DFT results

With r2SCAN, we obtain for U2MnC3 (No. 71) a density of states at the Fermi level with spin-orbit coupling of 0.76 per eV per atom. Calculations on Hf2IrAu3 (No. 99) with r2SCAN yield a density of states at the Fermi level with spin-orbit coupling of 0.42 per eV per atom. With r2SCAN, we obtain for LiSn (No. 10) a density of states at the Fermi level with spin-orbit coupling of 0.26 per eV per atom. Calculations on In5Sn2 (No. 12) with r2SCAN yield a density of states at the Fermi level with spin-orbit coupling of 0.40 per eV per atom. With r2SCAN, we obtain for Au6GaSb2 (No. 12) a density of states at the Fermi level with spin-orbit coupling of 0.35 per eV per atom. With r2SCAN, we obtain for TaMnRuIr (F-43m) a density of states at the Fermi level with spin-orbit coupling of 0.12 per eV per atom and a binding energy per atom relative to free atoms (SOC included) of 6.37 eV atom⁻¹. With r2SCAN, we obtain for SrCaAgAu (No. 216) a density of states at the Fermi level with spin-orbit coupling of 0.61 per eV per atom. With r2SCAN, we obtain for Pd7AuSb2 (No. 139) a density of states at the Fermi level with spin-orbit coupling of 0.36 per eV per atom. Calculations on WCoSi (Pnma) with r2SCAN yield a density of states at the Fermi level with spin-orbit coupling of 0.48 per eV per atom and a binding energy per atom relative to free atoms (SOC included) of 5.92 eV atom⁻¹. With r2SCAN, we obtain for Sr2Rh3Sn (No. 166) a density of states at the Fermi level with spin-orbit coupling of 0.56 per eV per atom. With r²SCAN+rVV10, we obtain for Sr2Zn2Bi3 (No. 63) a density of states at the Fermi level with spin-orbit coupling of 0.20 per eV per atom. With r²SCAN+rVV10, we obtain for BaLaAg2Sb2 (No. 164) a density of states at the Fermi level with spin-orbit coupling of 0.48 per eV per atom.